Compound	Space group	Case	Functional	Result
Ca₄HfS₁₂Zr₃	No. 146	Na substitutional on Ca	the study of a defect (r2SCAN, against HSE06's band edges)	ΔE_f of the defect at midgap under optimal growth conditions for its formation 0.15 eV
N₂OTi₂	No. 1	O antisite on the N site	the study of a defect (r2SCAN, against HSE06's band edges)	ΔE_f of the defect at midgap under optimal growth conditions for its formation -1.01 eV
silica	No. 221	N substitutional on Si	the study of a defect (r2SCAN, against HSE06's band edges)	ΔE_f of the defect at midgap under optimal growth conditions for its formation 7.83 eV
As₄Be₂GeSi	No. 7	H interstitial defect	the study of a defect (r2SCAN, against HSE06's band edges)	ΔE_f of the defect at midgap under optimal growth conditions for its formation 1.98 eV
AlCl₈Pa	No. 82	S substitutional on Cl	the study of a defect (r2SCAN+rVV10, against HSE06's band edges)	ΔE_f of the defect at midgap under optimal growth conditions for its formation 1.27 eV; acceptor-related emission peak energy 1.53 eV